Calculations on Cs2K2ZnSb2 (R-3m, no. 166) with TPSS (remark: doubtful: it includes the strain energy of another functional's geometry) yield an E_form of -0.4 eV atom⁻¹.

With DFT-r2SCAN, we obtain for Cu4Te3S (Pmn21, no. 31) a DOS(E_F) (with SOC) of 0.69 per eV per atom.